GdPdTl in P-62m; r2SCAN; total magnetic moment 7.43 μB per formula unit
NaSrHgBi in P4_2/mmc; r²SCAN+rVV10; total spin moment 0.00 μB per formula unit